Calculated properties

When BiZr7 (Fm-3m, no. 225) is calculated with DFT (r2SCAN), the mean Bader charge on zirconium atoms is 0.21 e and the mean Bader charge on bismuth atoms is -1.46 e. When LiPmSe2 (R-3m) is calculated with DFT (r2SCAN), the mean Bader charge on lithium atoms is 0.91 e, the mean Bader charge on promethium atoms is 1.87 e and the mean Bader charge on selenium atoms is -1.39 e.